DFT results

| Crystal | Space group | Case | Method | Remark | Result |
|---|---|---|---|---|---|
| BaSn(AsO4)2 | P-3 | - | DFT-r2SCAN | - | strongest infrared line 830 cm-1; strongest infrared line's intensity 2781 km/mol; total infrared intensity 6819 km/mol; highest polar longitudinal frequency 925 cm-1 |
| Ba2Sr2HfZr3O12 | P21/c | - | DFT-r2SCAN | - | formation energy -3.60 eV per atom |
| RhF3 (100) surface | Pm-3m | - | DFT-r2SCAN | - | work function 7.69 eV |
| SrHf0.375Zr0.625O3 | I4/mcm | randomly mixed alloy | DFT-HSE06 | The cell didn't keep the structure that is given, since the atoms of one kind of site moved 0.36 Å together, so its values are those of a distorted form | theoretical band gap with spin-orbit coupling 5.33 eV; theoretical least direct gap 5.63 eV |
| C4H20MnN4Te2 | C2/c | - | r²SCAN+rVV10 shifted to the HSE06 gap | - | refractive index at long wavelengths 1.87; electronic permittivity 3.51; refractive index at 589 nm 1.94; birefringence at long wavelengths 0.155; birefringence at 589 nm 0.187; onset of direct absorption at 1 per μm 2.54 eV |
| LaMoN3 | C2/c | - | DFT-r2SCAN | - | mean Bader basin volume (La) 19.4 Å³; mean Bader basin volume (Mo) 12.2 Å³; mean Bader basin volume (N) 16.7 Å³ |
| gallium antimonide (100) (F-43m)/zinc tin arsenide (100) (I-42d) stack, fit 3 | - | - | r²SCAN+rVV10 with dielectric-dependent hybrid r²SCAN band edges | not checked against measurements | valence offset (film less substrate) 0.33 eV; conduction offset (film less substrate) 0.27 eV |
| half-Heusler MgAuSn | F-43m | - | DFT-r2SCAN | - | mean Bader charge (Mg) 1.61 e; mean Bader charge (Au) -1.76 e; mean Bader charge (Sn) 0.15 e |
| Au3Hg2In3Se8 | P-4 | - | DFT-PBEsol | - | formation energy -0.24 eV per atom |
| ZrNi8Au3 | R3m | - | DFT-r2SCAN | - | plasma frequency 3.03 eV; rms Fermi velocity 2.55 ×10⁵ m/s; resistivity times mean free path 15.6 ×10⁻¹⁶ Ω m²; lowest plasma frequency 2.02 eV; highest plasma frequency 3.42 eV; resistivity times mean free path along best axis 12.6 ×10⁻¹⁶ Ω m² |
| MnGe3Br8 | R-3m | - | DFT-HSE06 | - | theoretical layer band gap 3.35 eV |
| OsC6N4H8Cl4 | P-1 | - | r²SCAN+rVV10 shifted to the HSE06 gap | - | refractive index at long wavelengths 1.96; electronic permittivity 3.83; refractive index at 589 nm 2.10; birefringence at long wavelengths 0.193; birefringence at 589 nm 0.308; onset of direct absorption at 1 per μm 1.85 eV |
| Cs2NaAl3F12 | R-3m | holes | r²SCAN + spin-orbit coupling | The holes are so heavy that they may hop rather than move in bands, which the calculation assumes | Seebeck coefficient at 900 K (doping 1e+18 per cm³) 916 μV/K; Seebeck coefficient at 900 K (doping 1e+19 per cm³) 718 μV/K; Seebeck coefficient at 900 K (doping 1e+20 per cm³) 520 μV/K; Seebeck coefficient at 900 K (doping 1e+21 per cm³) 322 μV/K |
| EuCrAmSnO6 | F-43m | - | r²SCAN+U | - | site moments (Eu) 6.58 μB; site moments (Cr) -2.36 μB; site moments (Am) 6.09 μB; site moments (O) -0.04 μB |
| CuGe3As4 | Pmn21 | - | DFT-r2SCAN | - | field gradient Vzz (Cu) -1.72 ×10²¹ V/m²; field gradient's asymmetry (Cu) 0.13; quadrupole coupling size (Cu) 9.17 MHz; highest NQR line (Cu) 4.60 MHz |
| AlGeTe | R-3m | - | HSE06 + spin-orbit coupling | - | undoped Seebeck coefficient (600 K) -396 μV/K; undoped Seebeck coefficient (900 K) -211 μV/K |
| CaAcAgTe3 | P21/m | Mn_Ca | r²SCAN+rVV10 with HSE06 band edges | further charges may be stable | unpaired electrons (charge 0) 5 |
| Ag3CrO4Cl | P4/nmm | electron transport | HSE06 + spin-orbit coupling | - | highest power factor over relaxation time (300 K) 9.8 ×10¹⁰ W/(m K² s); highest power factor over relaxation time (600 K) 21 ×10¹⁰ W/(m K² s); highest power factor over relaxation time (900 K) 29 ×10¹⁰ W/(m K² s) |
| NaRuO(AsO4) | C2/c | - | DFT-HSE06 | - | sizes of the largest moments within atomic spheres (Ru) 0.92 μB |
| half-Heusler LiAlGe | - | - | r²SCAN + spin-orbit coupling | The undoped crystal's own electrons and holes change the coefficient by 10 μV/K or more up to 10¹⁸ per cm³ at 300 K, up to 10¹⁹ at 600 K and up to 10²⁰ at 900 K, and the second set's often at heavier doping and lower temperature too. Those values hang on the gap, and on giving electrons and holes the same relaxation time. r2SCAN usually makes a gap too narrow. HSE06 gives these bands a gap of 0.35 eV | undoped Seebeck coefficient (300 K) -7 μV/K; undoped Seebeck coefficient (600 K) 9 μV/K; undoped Seebeck coefficient (900 K) 17 μV/K |
| Ba2Al3Si2 | C2/m | - | DFT-r2SCAN | - | elastic constant (C46) -7.9 GPa |
| Ba2Pt6GaAl | R-3m | - | DFT-r2SCAN | - | unscreened plasma energy of free electrons 2.34 eV; least unscreened plasma energy over polarisations 1.07 eV; lowest plasmon 10.36 eV; sunlight absorbed by an opaque piece 44 %; daylight through a 10 nm film 28 %; width of hyperbolic range 0.00 eV |
| Ac2PbAt2 | R-3m | - | r²SCAN+rVV10 | - | distance to the next valence band 0.00 eV |
| FeRuSi2 | P4/mmm | - | DFT-r2SCAN | - | formation energy -0.42 eV per atom |
| YPt3P | I4mm | - | DFT-r2SCAN | - | states at the Fermi level per eV per atom of its element (Y 4d) 0.31; states at the Fermi level per eV per atom of its element (Pt 5d) 0.28; states at the Fermi level per eV per atom of its element (P 3p) 0.31 |
| TlAgMnCl6 | P312 | - | r²SCAN+U+rVV10 | - | electron mass (in the ab plane) 0.32 m_e; electron mass (along c) 0.30 m_e |
| BaSr2ZrO5 | Immm | - | DFT-r2SCAN | - | electron mass (along c) 0.55 m_e; electron mass (along b) 1.3 m_e; electron mass (along a) 3.8 m_e |
| ZnSc3Ru2 | P4/mmm | - | WC | - | formation energy -0.58 eV per atom |
| LaCeBr5 | P21/m | - | r²SCAN+U | - | hole mass (at 2° from a) 2.4 m_e; hole mass (along b) 4.0 m_e; hole mass (at 2° from the normal to the ab plane) 18 m_e |
| TiS3 | P21/m | H_i | the study of a defect (r²SCAN+rVV10, against HSE06's band edges) | - | defect's formation energy in mid-gap, under the growth that favours it 1.45 eV |
| BaCuBSe3 | C2/m | - | r²SCAN+rVV10 | has imaginary modes; without LO-TO splitting | highest zone-center phonon 747 cm⁻¹ |
| monoclinic HfO2 | P21/c | Al on Hf's site next to Si on Hf's site | DFT-r2SCAN | some electrons of Al_Hf–Si_Hf(-3) may be the host's own | metastable transition level above valence band (-2/-3) 4.39 eV |